Compound, Space group, Case, Theory, Remark, Result
BaCaTe4, "P4/nbm, #125", "substitutional I impurity at the Te site (I_Te), under the most favorable growth conditions for the defect", r2SCAN+rVV10 with HSE06 band edges, -, "defect formation energy ΔH_D,q (q = +1, E_F = E_V) 1.37 eV; defect formation energy ΔH_D,q (q = 0, E_F = E_V) 1.32 eV; defect formation energy ΔH_D,q (q = -1, E_F = E_V) 1.64 eV"
C-type Dy2O3, -, "native O interstitial (O_i), under the most favorable growth conditions for the defect", r2SCAN with HSE06 band edges, -, "defect formation energy ΔH_D,q (q = +1, E_F = E_V) 1.26 eV; defect formation energy ΔH_D,q (q = -1, E_F = E_V) 3.97 eV; defect formation energy ΔH_D,q (q = -2, E_F = E_V) 5.68 eV"
CdCON2H4Cl2, "P-1, #2", "N vacancy (V_N), 2i site at (0.23, 0.84, 0.42), in equilibrium with the host's decomposition products", r2SCAN+rVV10 with HSE06 band edges, further charges may be stable, "defect formation energy ΔH_D,q (q = +1, E_F = E_V) -0.97 eV; defect formation energy ΔH_D,q (q = 0, E_F = E_V) 2.69 eV"
Ga4AlSb5, "R3m, #160", "substitutional Si impurity at the Al site (Si_Al), under the most favorable growth conditions for the defect", r2SCAN+rVV10 with HSE06 band edges, -, "defect formation energy ΔH_D,q (q = +1, E_F = E_V) 0.28 eV; defect formation energy ΔH_D,q (q = 0, E_F = E_V) 1.24 eV; defect formation energy ΔH_D,q (q = -1, E_F = E_V) 2.57 eV"
ZnGa2O4, "Imma, #74", "native Zn interstitial (Zn_i), under the most favorable growth conditions for the defect", r2SCAN with HSE06 band edges, further charges may be stable, "defect formation energy ΔH_D,q (q = 0, E_F = E_V) 4.75 eV"
15R-ZnS, R3m, "Cl on S's site, site 3a at 0 0 0.58, in the growth that favours it most", r2SCAN with HSE06 band edges, -, "defect formation energy ΔH_D,q (q = +1, E_F = E_V) -1.39 eV; defect formation energy ΔH_D,q (q = -1, E_F = E_V) 5.16 eV"
Y4Ga2O9, P21/c, "Ga vacancy, site 4e at 0.09 0.67 0.39, in the growth that favours it most", r2SCAN with HSE06 band edges, further charges may be stable, "defect formation energy ΔH_D,q (q = +3, E_F = E_V) 0.75 eV; defect formation energy ΔH_D,q (q = +2, E_F = E_V) 1.66 eV; defect formation energy ΔH_D,q (q = +1, E_F = E_V) 2.61 eV; defect formation energy ΔH_D,q (q = 0, E_F = E_V) 4.26 eV; defect formation energy ΔH_D,q (q = -1, E_F = E_V) 6.22 eV; defect formation energy ΔH_D,q (q = -2, E_F = E_V) 8.50 eV"
YCuOSe, "P4/nmm, #129", "substitutional Mg impurity at the Y site (Mg_Y), under the most favorable growth conditions for the defect", r2SCAN with HSE06 band edges, -, "defect formation energy ΔH_D,q (q = 0, E_F = E_V) 1.47 eV; defect formation energy ΔH_D,q (q = -1, E_F = E_V) 1.51 eV"
PbFCl-type YSF, -, "substitutional Eu impurity at the Y site (Eu_Y), under the most favorable growth conditions for the defect", r2SCAN with HSE06 band edges, -, "defect formation energy ΔH_D,q (q = 0, E_F = E_V) 0.36 eV; defect formation energy ΔH_D,q (q = -1, E_F = E_V) 1.89 eV; defect formation energy ΔH_D,q (q = -2, E_F = E_V) 5.12 eV"
monoclinic AlNbO4, "C2/m, #12", "substitutional F impurity at the O site (F_O), Wyckoff 4i, x = 0.14, y = 0, z = 0.03, growth conditions giving the defect its lowest formation energy", r2SCAN with HSE06 band edges, -, "defect formation energy ΔH_D,q (q = +1, E_F = E_V) -3.27 eV; defect formation energy ΔH_D,q (q = 0, E_F = E_V) 0.74 eV; defect formation energy ΔH_D,q (q = -1, E_F = E_V) 6.39 eV"
SrLaGaO4, "I4mm, #107", "substitutional Zr impurity at the La site (Zr_La), under the most favorable growth conditions for the defect", r2SCAN with HSE06 band edges, further charges may be stable, "defect formation energy ΔH_D,q (q = +1, E_F = E_V) -1.18 eV; defect formation energy ΔH_D,q (q = 0, E_F = E_V) 3.04 eV; defect formation energy ΔH_D,q (q = -1, E_F = E_V) 8.36 eV"
cubic InP, "F-43m, #216", "substitutional Ga impurity at the In site (Ga_In), under the most favorable growth conditions for the defect", r2SCAN+rVV10 with HSE06 band edges, -, "defect formation energy ΔH_D,q (q = 0, E_F = E_V) 0.18 eV"
CaBr2·6H2O, "P321, #150", "substitutional La impurity at the Ca site (La_Ca), under the most favorable growth conditions for the defect", r2SCAN+rVV10 with HSE06 band edges, further charges may be stable, "defect formation energy ΔH_D,q (q = +1, E_F = E_V) -1.38 eV"
CaWO4, "I41/a, #88", "substitutional Cl impurity at the O site (Cl_O), under the most favorable growth conditions for the defect", r2SCAN with HSE06 band edges, further charges may be stable, "defect formation energy ΔH_D,q (q = +1, E_F = E_V) -1.37 eV; defect formation energy ΔH_D,q (q = 0, E_F = E_V) 2.41 eV"
AgInTeSe, "Cc, #9", "substitutional Sn impurity at the In site (Sn_In), under the most favorable growth conditions for the defect", r2SCAN+rVV10 with HSE06 band edges, -, "defect formation energy ΔH_D,q (q = +1, E_F = E_V) -0.06 eV; defect formation energy ΔH_D,q (q = 0, E_F = E_V) 0.85 eV; defect formation energy ΔH_D,q (q = -1, E_F = E_V) 1.94 eV"
In3GaP4, "P-43m, #215", "P vacancy (V_P), under the most favorable growth conditions for the defect", r2SCAN with HSE06 band edges, further charges may be stable, "defect formation energy ΔH_D,q (q = -3, E_F = E_V) 7.06 eV"
Hf2RhIrAs2, "Pm, #6", "substitutional Se impurity at the As site (Se_As), Wyckoff site 1b, x = 0.12, y = 0.5, z = 0.88, growth conditions minimizing the defect formation energy", r2SCAN with HSE06 band edges, -, "defect formation energy ΔH_D,q (q = +1, E_F = E_V) 0.81 eV; defect formation energy ΔH_D,q (q = 0, E_F = E_V) 1.37 eV"
Y3ScO6, "Cmc21, #36", "Y antisite on the Sc site (Y_Sc), under the most favorable growth conditions for the defect", r2SCAN with HSE06 band edges, -, "defect formation energy ΔH_D,q (q = 0, E_F = E_V) 0.38 eV"
Na2Ta4O11, R-3c, "interstitial Na, in the growth that favours it most", r2SCAN with HSE06 band edges, further charges may be stable, "defect formation energy ΔH_D,q (q = +1, E_F = E_V) -2.15 eV"
Ba4RhSbO8, "Cmmm, #65", "native Rh interstitial (Rh_i), under the most favorable growth conditions for the defect", r2SCAN with HSE06 band edges, further charges may be stable, "defect formation energy ΔH_D,q (q = +2, E_F = E_V) 2.77 eV; defect formation energy ΔH_D,q (q = +1, E_F = E_V) 3.51 eV"
Ca2BiO2(AsO4), "Cmc21, #36", "substitutional La impurity at the Ca site (La_Ca), under the most favorable growth conditions for the defect", r2SCAN with HSE06 band edges, -, "defect formation energy ΔH_D,q (q = +1, E_F = E_V) -1.91 eV; defect formation energy ΔH_D,q (q = -1, E_F = E_V) 4.75 eV"
ZnBeTe2, "Pmn21, #31", "substitutional F impurity at the Te site (F_Te), Wyckoff position 2a at (0, 0.1, 0.38), chemical potentials most favourable to the defect", r2SCAN+rVV10 with HSE06 band edges, -, "defect formation energy ΔH_D,q (q = +1, E_F = E_V) 1.68 eV; defect formation energy ΔH_D,q (q = 0, E_F = E_V) 3.04 eV; defect formation energy ΔH_D,q (q = -1, E_F = E_V) 3.56 eV; defect formation energy ΔH_D,q (q = -2, E_F = E_V) 5.84 eV; defect formation energy ΔH_D,q (q = -3, E_F = E_V) 8.34 eV"
MgGa2SnAs4, "I-42m, #121", "substitutional O impurity at the As site (O_As), under the most favorable growth conditions for the defect", r2SCAN+rVV10 with HSE06 band edges, -, "defect formation energy ΔH_D,q (q = +1, E_F = E_V) 2.52 eV; defect formation energy ΔH_D,q (q = 0, E_F = E_V) 3.34 eV; defect formation energy ΔH_D,q (q = -1, E_F = E_V) 3.78 eV; defect formation energy ΔH_D,q (q = -2, E_F = E_V) 5.73 eV"
AgCuCdGeSe4, "I-4, #82", "Cd antisite on the Ag site (Cd_Ag), under the most favorable growth conditions for the defect", r2SCAN+rVV10 with HSE06 band edges, -, "defect formation energy ΔH_D,q (q = +1, E_F = E_V) -0.33 eV; defect formation energy ΔH_D,q (q = 0, E_F = E_V) 0.48 eV"